Computed values

| formula | space group | theory | result |
|---|---|---|---|
| Ca2MnAl3 | C2, monoclinic | r2SCAN | cell volume V 766.1 Å³; number of formula units Z 6 |
| Ni6TiSi4 | P-6m2 | r2SCAN | cell volume V 129.0 Å³; number of atoms in the cell 11 |
| ZrZn2 | P6_3/mmc, hexagonal | r2SCAN | cell volume V (6 atoms) 102.4 Å³ |
| Hf3TaN4 | P-6m2, hexagonal | PBEsol | cell volume V (8 atoms) 89.11 Å³; volume per atom 11.14 Å³ |
| NbTa2Si6 | C222, orthorhombic | PBE | cell volume V 264.9 Å³; number of atoms in the cell 18 |
| La3NaAu2O6 | C2/m, monoclinic | MACE-MPA-0 (machine-learned potential) | cell volume V 476.0 Å³; number of atoms in the cell 24; volume per atom 19.83 Å³ |
| CsRbI2Cl12 | R-3m | PBEsol | cell volume V (hexagonal axes, 48 atoms) 1486 Å³ |
| theta-dinickel silicide | - | LDA | cell volume V (Z = 2) 61.81 Å³ |
| ScNi3B2 | P6_222, hexagonal | r2SCAN | cell volume V (18 atoms) 182.0 Å³; volume per atom 10.11 Å³ |
| LaLu3Ag4O4 | I4mm, tetragonal | MACE-MPA-0 (machine-learned potential) | cell volume V (Z = 2) 447.1 Å³ |
| VZn3 | Pm-3m, cubic | r2SCAN | cell volume V 54.47 Å³; number of formula units Z 1; volume per atom 13.62 Å³ |
| MgCaZnO3 | P3m1, trigonal | PBE | cell volume V 84.43 Å³; number of atoms in the cell 6 |
| GdMg9 | R-3m, rhombohedral | PBE | cell volume V (hexagonal axes, Z = 3) 723.9 Å³ |
| CdCo2Al2O7 | C2/c | PBE+U | cell volume V (48 atoms) 626.4 Å³; volume per atom 13.05 Å³ |
| wolframite-type gallium tantalate | P2/c, monoclinic | HSE06 | cell volume V (Z = 2) 127.1 Å³ |
| Na2MgGeO4 | Pc, monoclinic | HSE06 | cell volume V 214.9 Å³; number of formula units Z 2 |